crystal, symmetry, theory, result
Li16CuTi5Nb2Si8O41, P1, r²SCAN, unit cell volume (73 atoms) 754.8 Å³; volume per atom 10.34 Å³
Ge4SeTe3, Pm, DFT-LDA, cell volume 199.1 Å³; number of formula units Z 1
CuPd4Y2As3, P-4m2, r²SCAN, conventional cell volume 180.5 Å³; number of formula units Z 1
Co3Cu3C2, R32, PET-OMat-S (machine-learned potential), cell volume V (hexagonal axes) 245.2 Å³; number of atoms in the cell 24
β-copper(I) iodide, P6_3mc, r2SCAN+rVV10, unit cell volume 107.0 Å³; number of formula units Z 2; volume per atom 26.74 Å³
AlGaIn2O6, R3, r²SCAN, volume of the conventional unit cell (hexagonal axes) 324.3 Å³; number of formula units Z 3; volume per atom 10.81 Å³
TiWRuCu, P4mm, r²SCAN, conventional cell volume (Z = 1) 57.16 Å³
MgZnGeSe2S2, C2, WC, unit cell volume (14 atoms) 317.4 Å³
NiGdP, P6_3/mmc, r²SCAN, cell volume V (Z = 4) 207.0 Å³
La2TiN2Te2, I4/mmm, r²SCAN, volume of the conventional unit cell (Z = 2) 307.2 Å³
TiSc4MgCs6S12, P2/m, HSE, unit cell volume 611.0 Å³; number of atoms in the cell 24; volume per atom 25.46 Å³
WVCN, Pmm2, PET-MAD-S 1.6 (machine-learned potential), unit-cell volume (Z = 1) 38.40 Å³; volume per atom 9.599 Å³
wurtzite InP, P63mc, GGA-PBE, unit cell volume (Z = 2) 105.7 Å³; volume per atom 26.43 Å³
Ga6ZnTi3, Cmmm, r²SCAN, unit-cell volume 303.6 Å³; number of atoms in the cell 20
Zr3TaHf2N6, R32, r²SCAN, unit-cell volume (hexagonal axes) 418.4 Å³; number of atoms in the cell 36
Ge3TeSe2, Pnma, r2SCAN+rVV10, volume of the conventional unit cell 606.7 Å³; number of atoms in the cell 24; volume per atom 25.28 Å³